{"compound": "InGa3As2Sb2", "space_group": "R3m", "method": "optB88-vdW", "electronic density of states near the Fermi level (within about 0.2 eV) [states/eV per atom]": 0.039}
{"compound": "Fm-3m GeTe(100) on C2/m Ga2O3(100)", "method": "r²SCAN+rVV10 with HSE06 band edges", "barrier height for holes going from GeTe to Ga₂O₃ [eV]": 3.19, "barrier height for electrons going from Ga₂O₃ to GeTe [eV]": -0.69}
{"compound": "monoclinic AuCa₃Si₃", "space_group": "C2/m", "method": "DFT-r2SCAN", "volume-normalized absorption cross section of a small nanosphere in water (400–700 nm) [μm²/μm³]": 13, "volume-normalized absorption cross section of a small nanosphere in water (700–1350 nm) [μm²/μm³]": 6.5}
{"compound": "trigonal NiCo₂NbSi₅", "space_group": "P3m1", "method": "r²SCAN+rVV10", "electronic density of states near the Fermi level (within about 0.2 eV) [states/eV per atom]": 0.217}
{"compound": "Cu3In3O8", "space_group": "P21/c", "system": "at 300 K", "method": "DFT-r2SCAN", "lattice thermal conductivity κL in the a direction [W/m·K]": 9.4, "lattice contribution to the b-axis thermal conductivity [W/m·K]": 7.5, "phonon thermal conductivity parallel to c [W/m·K]": 7.5}
{"compound": "monoclinic CrSnP₂O₈", "space_group": "P2₁/m", "method": "r²SCAN+U", "remark": "without LO-TO splitting", "top zone-centre optical mode [cm-1]": 1243}
{"compound": "triclinic CoSnF₆·6H₂O", "space_group": "P1̄", "method": "r²SCAN+U+rVV10", "average volume per atom [Å3/atom]": 10.3}
{"compound": "Ba3OsO7", "space_group": "P4/mbm", "method": "DFT-r2SCAN", "average volume per atom [Å3/atom]": 15.9}
{"compound": "film of Ga on CdTe(001)", "method": "r²SCAN with HSE06 band edges", "remark": "this method failed a lab check: a barrier's change between two contacts on one III–V crystal; this method failed a lab check: a barrier's change between two nitrides or other such compounds on Si or Ge", "Schottky barrier Φn [eV]": 0.25, "Schottky barrier Φp [eV]": 1.00}
{"compound": "triclinic C₁₂H₁₇ClO₃", "space_group": "P1̄", "method": "r²SCAN+rVV10 shifted to the HSE06 gap", "real part of the refractive index at 589 nm with the electric field 41° off the a axis": 1.62, "principal refractive index at 589 nm (22° from b)": 1.65, "index of refraction at 589 nm for light polarized 36° from the c-axis": 1.68}
{"compound": "ZrNiRhAu", "space_group": "Pmmm", "method": "DFT-r2SCAN", "imaginary part of the dielectric constant due to interband transitions at 3 eV": 30, "imaginary part of the dielectric constant due to interband transitions at 5 eV": 6.8}
{"compound": "CaMnOS", "space_group": "P63mc", "method": "DFT-r2SCAN", "heat of formation [eV atom⁻¹]": -2.19}